DFT results

Compound & Space group & Theory & Result \\
\hline
Y$_2$Ru$_3$Ga$_4$ & Fmmm & DFT-r2SCAN & mean Bader basin volume (Y) 15.4 Å³; mean Bader basin volume (Ru) 18.7 Å³; mean Bader basin volume (Ga) 18.6 Å³ \\
CrN (100) with an InGaAs$_2$ (001) [zincblende (100)] overlayer & - & r2SCAN+rVV10 & shortest distance across 1.98 Å \\